Simulation summary

Sn(SCN)F (010) surface [No. 62], half a layer of Sn(SCN)F termination above Sn(SCN)F, from the bulk band edges
functional: r2SCAN+rVV10
surface electron affinity (EA): 2.72 eV

Cu2InAlSeS3 (10-1) surface [No. 1], S termination above In, S and Al, from the bulk band edges
functional: HSE06
surface electron affinity (EA): 4.13 eV

La2W2O9 (001) surface [No. 2], O termination above O and O, from the bulk band edges
functional: HSE06
surface electron affinity (EA): 3.68 eV

Ba2AuP, (110) film, about 8 Å thick (on the ordered crystal's own axes), with Bi for the outermost P
functional: TASK
electron affinity (EA): 2.12 eV

Mg2CdO3 (10-11) surface [No. 164], half a layer of Cd termination above O, from the bulk band edges
functional: r2SCAN
surface electron affinity (EA): 2.37 eV

barium zinc fluoride (BaZnF4) [No. 36], (110) face, F termination above Zn, from the bulk band edges
functional: HSE06
surface electron affinity (EA): 1.68 eV

CaMoSiO5 (100) surface [No. 15], O termination above O and CaMoSiO, from the bulk band edges
functional: r2SCAN+U
surface electron affinity (EA): 4.37 eV

Ba2LaMoO6 (31-1) surface [No. 12], O termination above O and O, from the bulk band edges
functional: HSE06
surface electron affinity (EA): 2.57 eV